Simulation summary

formula  symmetry  theory  result
tetragonal Na₂CaPuF₈  I4̄m2  r2SCAN meta-GGA  minimum plutonium–fluorine bond distance d_min 2.26 Å; minimum calcium–fluorine bond distance d_min 2.35 Å; minimum sodium–fluorine bond distance d_min 2.40 Å
monoclinic Cs₃Ag(PO₄)₂  C2/m  r2SCAN meta-GGA  minimum phosphorus–oxygen bond distance d_min 1.50 Å; minimum silver–oxygen bond distance d_min 2.00 Å; minimum cesium–oxygen bond distance d_min 2.98 Å
Sr3RhCmO6  R-3c  r2SCAN meta-GGA  minimum rhodium–oxygen bond distance d_min 2.09 Å; shortest Cm–O bond length 2.34 Å; minimum strontium–oxygen bond distance d_min 2.56 Å
orthorhombic Ce₃InS₆  P2₁2₁2  r2SCAN meta-GGA  minimum indium–sulfur bond distance d_min 2.46 Å; minimum cerium–sulfur bond distance d_min 2.84 Å
Y2Fe2Rh3B4  Fmmm  r2SCAN meta-GGA  minimum rhodium–boron bond distance d_min 2.10 Å; minimum iron–boron bond distance d_min 2.12 Å; minimum yttrium–rhodium bond distance d_min 3.02 Å
CaRu2Si2  Fddd  r2SCAN meta-GGA  minimum ruthenium–silicon bond distance d_min 2.29 Å; minimum calcium–silicon bond distance d_min 3.22 Å
orthorhombic NbMoB₃  Cmcm  r2SCAN meta-GGA  nearest-neighbour B–B distance 1.79 Å; minimum molybdenum–boron bond distance d_min 2.28 Å; minimum niobium–boron bond distance d_min 2.42 Å
trigonal K₃Y(AsO₄)₂  P3̄m1  r2SCAN meta-GGA  minimum arsenic–oxygen bond distance d_min 1.64 Å; minimum yttrium–oxygen bond distance d_min 2.23 Å; minimum potassium–oxygen bond distance d_min 2.50 Å
orthorhombic NpCr₂Ge₂  Immm  r2SCAN meta-GGA  minimum chromium–germanium bond distance d_min 2.54 Å; nearest-neighbour Ge–Ge distance 2.54 Å; minimum neptunium–germanium bond distance d_min 3.13 Å
monoclinic FrTi₃F₉  C2/m  r²SCAN+U  minimum titanium–fluorine bond distance d_min 1.99 Å; minimum francium–fluorine bond distance d_min 3.31 Å
hexagonal Ti₃Ni₃Pd  P6₃/m  r2SCAN meta-GGA  minimum titanium–nickel bond distance d_min 2.37 Å; minimum titanium–palladium bond distance d_min 2.71 Å
Cs4HfTe4  I-42m  r²SCAN+rVV10  minimum hafnium–tellurium bond distance d_min 2.72 Å; minimum cesium–tellurium bond distance d_min 3.85 Å